Computed values

Sr2LuWO6 (space group #12) by PET-OMAD-S (machine-learned potential) → volume of the unit cell 270.8 Å³, number of formula units Z 2
WP (space group #194) by DFT (r2SCAN) → unit-cell volume (Z = 2) 57.81 Å³